First-principles data

HSE06 predicts that Ba2F5IMn (space group No. 71) has a largest atomic moment of 4.29 μB, a magnetisation of 0.00 T and a lead of parallel spins over the best other order of -8 meV per magnetic atom.

r²SCAN+rVV10 gives PdCl3 (space group R-3c) a largest atomic moment of 0.75 μB, a magnetisation of 0.00 T, a size of the spin polarisation at Fermi level of 0.0 % and a lead of parallel spins over the best other order of -19.5 meV per magnetic atom.

r²SCAN gives AlCuTi6 (space group No. 200) a largest atomic moment of 0.07 μB, a magnetisation of 0.06 T, a size of the spin polarisation at Fermi level of 17 % and a lead of parallel spins over the best other order of 2 meV per magnetic atom.

r²SCAN gives FeNa2O8S2 (space group No. 2) a largest atomic moment of 3.44 μB, a magnetisation of 0.00 T and a lead of parallel spins over the best other order of -5 meV per magnetic atom.